Simulation summary

triclinic B4CaF2O6 [P-1] by r²SCAN+rVV10 -> formation energy from the elements -3.0 eV/atom
monoclinic I4KSb [C2/m] by HSE06+D3(BJ) -> calculated smallest direct gap 2.250 eV, hole conductivity effective mass (directional harmonic mean) 0.509 m_e
monoclinic Mn5O12Sn [C2/m] by r²SCAN+U+rVV10 -> intralayer hole effective mass 5.0 m_e, valence-band density-of-states effective mass 9.7 m_e, effective valence band density of states (300 K) 7.6e+20 per cm³, ΔE to next VB (same spin) 0.04 eV, ΔE to VB top of opposite spin 0.19 eV
orthorhombic Mn5Rh6Ti [Cmmm] by r2SCAN -> magnetization 1.52 T, spin polarisation P(EF) 59 %
Li8N2Te [I41md], Te vacancy by DD-RSH-CAM -> (+2/+1) thermodynamic transition level above the valence band edge 1.32 eV, (+2/+1) thermodynamic transition level below the conduction band edge 2.66 eV, (+1/0) thermodynamic transition level above the valence band edge 1.96 eV, (+1/0) thermodynamic transition level below the conduction band edge 2.02 eV
rhombohedral Pt2S6V [R-3], FM state by LDA (remark: doubtful: it includes the strain energy of another functional's geometry) -> formation energy from the elements -0.6 eV/atom
Ca2NiIr3Ga4 [P-4m2] by r2SCAN -> bulk modulus B0 124 GPa
trigonal CeO6Pu2 [P-3m1] by r2SCAN -> electron effective mass m* 5.70 m_e